First-principles data

NbV2S (space group Cmcm, No. 63) by r²SCAN → C44 108 GPa, C55 124 GPa, C66 99.7 GPa
Na2MgGaF7 weberite by r2SCAN shifted to the HSE06 gap → direct-transition absorption onset at α = 1 × 10⁴ cm⁻¹ 8.60 eV, calculated absorption edge offset above Eg 0.26 eV, direct-transition absorption onset at α = 10 × 10⁴ cm⁻¹ 9.13 eV, α_direct at λ = 589 nm 0.00 per μm, theoretical maximum power conversion efficiency of a 0.5 μm thick solar cell from direct absorption 0.0 %
NaCa4Mg2ScS8 (space group C2/m, No. 12) by r²SCAN → volumetric mass density 2.65 g/cm³, ΔE vs. competing phases 31 meV/atom, cohesive energy (E_coh) 4.65 eV per atom
Mg2ZrNbN4 (space group P2/m) by r²SCAN → absolute value of eQV_zz/h at the niobium nucleus 20.3 MHz, highest ν_NQR(Nb) 3.30 MHz
La5LuIn2N2 (space group I4/mmm, No. 139) by HSE → B0 74 GPa
Sc3SeBr4Cl3 (space group P3m1, No. 156) by r2SCAN+rVV10 → occupied Cl 3p band center relative to the valence band maximum -2.38 eV
amorphous 40.7Ga2O3–22In2O3–37.4SnO2 (mol%) by r2SCAN+rVV10 (remark: a learned potential made the glass) → specific mass 6.14 g/cm³
delafossite CuTaN2 (space group R-3m, No. 166) by r2SCAN shifted to the HSE06 gap → n⊥c (λ = 589 nm) 4.41, RI at 589 nm (along c) 3.77
CoCuAuNi2 (space group P4mm), 1 + 1 superlattice by MACE-MPA-0 (machine-learned potential) → VRH shear modulus G 56.51 GPa, Young's modulus (Voigt–Reuss–Hill average) 151.4 GPa, Poisson's ratio (Hill) 0.340, polycrystalline longitudinal elastic wave velocity vl 4.515 km/s, polycrystalline shear wave velocity 2.225 km/s, Debye temperature from elastic constants 318.7 K
Eu3P2S8 (space group R-3c, No. 167) by r2SCAN+rVV10 → energy above the ground-state hull 13 meV/atom, cohesive energy (E_coh) 4.39 eV per atom, volumetric mass density 4.02 g/cm³
ordered In0.2Al0.8Sb (space group Imm2, No. 44) by r2SCAN and r2SCAN+rVV10 (remark: signs depend on the cell's orientation) → ionic contribution to the electro-optic coefficient r42 0.59 pm/V, ionic contribution to the electro-optic coefficient r23 0.62 pm/V, ionic contribution to the electro-optic coefficient r51 -0.52 pm/V, ionic contribution to the electro-optic coefficient r13 -0.67 pm/V, ionic contribution to the electro-optic coefficient r33 -0.02 pm/V
MnAl (space group Pmma, No. 51) by r²SCAN → Mn 3d PDOS per atom integrated over occupied states 5.8, occupied Mn 3d band center relative to the Fermi level -2.48 eV, Al 3p PDOS per atom integrated over occupied states 2.5, occupied Al 3p band center relative to the Fermi level -3.73 eV